{"compound": "CaNiPuS3", "space_group": "Cmcm", "method": "HSE06", "calculated least direct gap [eV]": 1.26}
{"compound": "KNa3Au2As2", "space_group": "Pm", "method": "r2SCAN", "mean electron mass [m_e]": 0.22}
{"compound": "monoclinic Sn2TiPb4TeO13", "space_group": "P21", "system": "temperature: 300", "method": "r2SCAN", "lattice thermal conductivity in its best direction at 300 K by the Boltzmann equation in r2SCAN [W/(m K)]": 0.97, "mean lattice thermal conductivity with one isotope of each element at 300 K by the Boltzmann equation in r2SCAN [W/(m K)]": 0.88, "share of the heat-carrying phonons' scattering that is by four-phonon collisions at 300 K by the Boltzmann equation in r2SCAN [%]": 17.8, "free path beyond which half of the heat is carried at 300 K by the Boltzmann equation in r2SCAN [nm]": 0.9, "lattice thermal conductivity along a at 300 K by the Boltzmann equation in r2SCAN [W/(m K)]": 0.79, "lattice thermal conductivity along b at 300 K by the Boltzmann equation in r2SCAN [W/(m K)]": 0.90}
{"compound": "tetragonal W5SiB2", "space_group": "I4/mcm", "method": "r2SCAN", "states at Fermi level with spin-orbit coupling [per eV per atom]": 0.48, "cohesive energy with spin-orbit coupling [eV/atom]": 7.13}
{"compound": "monoclinic Cu2Sr3P4", "space_group": "C2/m", "method": "r2SCAN", "interband ε2 (0.5 eV)": 30, "interband ε2 (0.75 eV)": 25, "interband ε2 (1 eV)": 19, "interband ε2 (1.25 eV)": 7.7, "interband ε2 (1.5 eV)": 5.6, "interband ε2 (2 eV)": 9.4}
{"compound": "tetragonal In2Mn3Cr3", "space_group": "P4/mmm", "method": "r2SCAN", "density [g/cm³]": 7.16, "energy above competing phases [meV/atom]": 15, "cohesive energy [eV/atom]": 3.13, "states at Fermi level [per eV per atom]": 0.32}
{"compound": "orthorhombic Cd2Au10Ca5", "space_group": "Cmce", "method": "r2SCAN", "states at the Fermi level [per eV per atom]": 0.23}
{"compound": "ZnGaAsO", "space_group": "Pca21", "method": "PBEsol", "shear modulus (Hill average) [GPa]": 38.44, "Young's modulus (Hill average) [GPa]": 100.8, "Poisson's ratio (Hill average)": 0.311, "longitudinal speed of sound in a polycrystal [km/s]": 4.950, "transverse speed of sound in a polycrystal [km/s]": 2.592}
{"compound": "hexagonal AgEuSb", "space_group": "P63/mmc", "method": "r2SCAN+rVV10", "magnetisation [T]": 1.03, "spin polarisation at Fermi level [%]": 99}
{"compound": "orthorhombic ZrCuNaS3", "space_group": "Cmcm", "system": "holes", "method": "HSE06+SOC", "highest power factor over relaxation time (300 K) [×10¹⁰ W/(m K² s)]": 9.2, "highest power factor over relaxation time (600 K) [×10¹⁰ W/(m K² s)]": 20, "highest power factor over relaxation time (900 K) [×10¹⁰ W/(m K² s)]": 36}
{"compound": "tetragonal GaNb5Ge2", "space_group": "I4/mcm", "method": "r2SCAN", "field gradient Vzz (Ga) [×10²¹ V/m²]": 4.32, "field gradient's asymmetry (Ga)": 0.00, "quadrupole coupling size (Ga) [MHz]": 17.9, "highest NQR line (Ga) [MHz]": 8.93, "field gradient Vzz (Ge) [×10²¹ V/m²]": 7.50, "field gradient's asymmetry (Ge)": 0.33}
{"compound": "I41/a BaWO4(001) on Pnma CaZrO3(010)", "method": "r2SCAN+rVV10", "work of separation [J/m²]": 1.44, "shortest distance across [Å]": 2.28, "interface dipole [eV]": -0.16}
{"compound": "Ca2Au7In", "space_group": "P-4m2", "method": "r2SCAN", "electrons per atom (filled shells, Au 5d)": 9.8, "band centre from the Fermi level (filled shells, Au 5d) [eV]": -4.53, "electrons per atom (filled shells, In 5s)": 1.4, "band centre from the Fermi level (filled shells, In 5s) [eV]": -5.62, "electrons per atom (filled shells, In 5p)": 2.4, "band centre from the Fermi level (filled shells, In 5p) [eV]": -3.57}
{"compound": "monoclinic MoSnO2", "space_group": "P2/c", "method": "r2SCAN+U", "calculated band gap with spin-orbit coupling [eV]": 0.00}
{"compound": "NaSiON", "space_group": "Pca21", "method": "r2SCAN shifted to the HSE06 gap", "refractive index at long wavelengths": 1.71, "electronic permittivity": 2.91, "refractive index at 589 nm": 1.72, "birefringence at long wavelengths": 0.028, "birefringence at 589 nm": 0.030, "Abbe number": 57}
{"compound": "Cu9Zn2Ge", "space_group": "P4/mmm", "method": "r2SCAN+D3(BJ)-ATM", "density of states within about 0.4 eV of the Fermi level [states/eV per atom]": 0.276}